Calculated properties

Crystal & Space group & Case & Theory & Remark & Surface energy σ [J m-2] \\
\hline
Al1 Ni10 V3 & C2/m & (11-2) surface & r²SCAN & - & 2.3 \\
C2 N1 Ta1 Ti2 & P-3m1 & (10-10) surface, film 10.6 angstroms in thickness & WC & doubtful: it includes the strain energy of another functional's geometry & 3.8 \\
Co1 Na2 O4 Sr1 & I-4 & (100) surface, film 11.4 angstroms in thickness & r2SCAN+rVV10 & doubtful: it includes the strain energy of another functional's geometry & 0.9 \\
Co1 Ga1 Mn4 & P4_2/mmc & (001) surface & r²SCAN & - & 1.6 \\
Cu1 Rh2 & P-3m1 & (01-12) surface & r²SCAN & - & 2.3 \\
bismuth orthoborate & P2_1/c & (001) surface, film 7.9 angstroms in thickness & GGA-PBEsol & - & 0.5 \\
Co2 Fe3 Y1 & P6/mmm & (11-20) surface & r²SCAN & - & 2.0 \\
uranium trioxide & C2/c & (111) surface & r²SCAN & - & 0.5 \\
zirconium monogermanide & Fm-3m & (100) surface & r²SCAN & - & 1.0 \\
zinc-blende manganese sulfide & - & (110) surface & r²SCAN & - & 0.7 \\
Ga2 Ni5 Sb1 & I4/mmm & (100) surface, film 9.3 angstroms in thickness & SevenNet-0 (machine-learned potential) & - & 1.2 \\
Al1 Fe1 La2 O6 & R-3 & (11-20) surface & r2SCAN+U & - & 1.2 \\